First-principles data

At the r²SCAN level, SnSi2 in Pmna shows a unit cell volume of 289.6 Å³ and a number of atoms in the cell of 12.
According to PBEsol+U, orthorhombic LiBF4 in Cmcm (remark: doubtful: it relaxed to a cell whose proportions differ from the given one's by over 8%) has a unit cell volume of 244.5 Å³ and a number of atoms in the cell of 24.
According to GGA-PBEsol, TiZr2N3 in P-3m1 has a unit cell volume of 65.90 Å³ and a number of formula units Z of 1.
At the PET-OMAD-S (machine-learned potential) level, rhombohedral potassium tantalum oxide (KTaO3) in R-3 shows a unit cell volume (hexagonal axes) of 452.9 Å³ and a number of atoms in the cell of 30.
According to PET-OMat-S (machine-learned potential), trigonal calcium indium germanide (CaIn2Ge2) in P-3m1 has a unit cell volume (Z = 1) of 129.4 Å³ and a volume per atom of 25.88 Å³.
At the SevenNet-l3i5 (machine-learned potential) level, cubic rubidium palladium copper fluoride (Rb2PdCuF6) in Fm-3m shows a unit cell volume (40 atoms) of 612.2 Å³.
At the GGA-PBEsol level, Mg2Zn3CdS2Se4 in P1 shows a unit cell volume (Z = 1) of 280.1 Å³.
At the DFT-LDA level, hexagonal beryllium fluoride (BeF2) in P6_222 shows a unit cell volume of 107.7 Å³, a number of atoms in the cell of 9 and a volume per atom of 11.96 Å³.
At the GGA-PBEsol level, KCa2InI6 in R3 shows a unit cell volume (hexagonal axes) of 1257 Å³, a number of atoms in the cell of 30 and a volume per atom of 41.90 Å³.
At the rev-vdW-DF2 level, monoclinic TiSn2S4Se2 in C2/m shows a unit cell volume (18 atoms) of 409.3 Å³.
At the rev-vdW-DF2 level, monoclinic Hf2ZrSTe3Se2 in Cm shows a unit cell volume (Z = 2) of 490.7 Å³.
At the r²SCAN level, Ag2GeSe2Te in Imm2 shows a unit cell volume of 331.7 Å³ and a number of formula units Z of 2.
According to GGA-PBEsol, rhombohedral ordered Ge0.5Si0.5C in R3m has a unit cell volume (hexagonal axes) of 138.7 Å³ and a number of atoms in the cell of 12.
At the GGA-PBEsol level, HfSnS2 in R-3m shows a unit cell volume (hexagonal axes, Z = 3) of 272.6 Å³.
According to MACE-MPA-0 (machine-learned potential), orthorhombic indium gallium thallium antimonide (In2GaTl2Sb5) in Imm2 has a unit cell volume (Z = 2) of 710.0 Å³.
According to r2SCAN+rVV10, monoclinic cesium lanthanum cerium telluride (Cs3LaCe2Te6) in C2/m has a unit cell volume of 1016 Å³ and a number of formula units Z of 2.
According to GGA-PBEsol, rhombohedral Hg5SSe3Te in R3m has a unit cell volume (hexagonal axes) of 875.9 Å³, a number of formula units Z of 3 and a volume per atom of 29.20 Å³.
According to GGA-PBEsol, monoclinic Mg4SnGeO8 in Cm has a unit cell volume (28 atoms) of 282.0 Å³ and a volume per atom of 10.07 Å³.
According to DFT-LDA, tetragonal ZrTiAg2Cu2In2 in P-4m2 has a unit cell volume of 130.7 Å³ and a number of formula units Z of 1.
According to r2SCAN+rVV10, monoclinic magnesium zinc fluoride (MgZnF4) in C2/m has a unit cell volume of 140.5 Å³ and a number of formula units Z of 2.
At the r²SCAN level, monoclinic KAlSeTe in P2_1 shows a unit cell volume (Z = 4) of 516.2 Å³ and a volume per atom of 32.26 Å³.
At the GGA-PBEsol level, monoclinic barium cobalt mercury oxide (Ba2CoHgO4) in P2/m shows a unit cell volume of 179.0 Å³ and a number of atoms in the cell of 8.
At the EAM (force field) level, tetragonal WNiCuAl intermetallic in P4mm (remark: doubtful: it relaxed to a cell whose proportions differ from the given one's by over 8%) shows a unit cell volume of 55.82 Å³ and a number of formula units Z of 1.
According to r2SCAN+D3(BJ), monoclinic C3FN in P2_1/m (remark: doubtful: two programs disagree under rVV10) has a unit cell volume of 150.0 Å³, a number of formula units Z of 2 and a volume per atom of 15.00 Å³.
According to GGA-PBEsol, cubic RbMgF3 has a unit cell volume of 66.67 Å³ and a number of formula units Z of 1.
According to PET-OMAD-S (machine-learned potential), tetragonal ordered Hg0.5Zn0.5S in I-42d has a unit cell volume of 351.7 Å³, a number of atoms in the cell of 16 and a volume per atom of 21.98 Å³.
At the GGA-PBEsol level, trigonal RbCu3SSe in P3m1 shows a unit cell volume (Z = 1) of 151.3 Å³.
According to PET-OMat-S (machine-learned potential), tetragonal FeIrCu2 intermetallic in P4mm (remark: not the ground state) has a unit cell volume of 49.14 Å³, a number of atoms in the cell of 4 and a volume per atom of 12.28 Å³.
According to MACE-MPA-0 (machine-learned potential), tetragonal tantalum niobium sulfide (TaNbS5) in I4mm has a unit cell volume (14 atoms) of 490.8 Å³.
At the r²SCAN level, hexagonal strontium iridium nitride (Sr3IrN3) in P6_3/m shows a unit cell volume of 271.5 Å³ and a number of atoms in the cell of 14.
At the r²SCAN level, tetragonal IrCo3CuAl3 intermetallic in P4mm shows a unit cell volume (8 atoms) of 98.87 Å³.
According to r2SCAN+rVV10, monoclinic Ru2MoAl7Co intermetallic in Cm has a unit cell volume (22 atoms) of 306.8 Å³.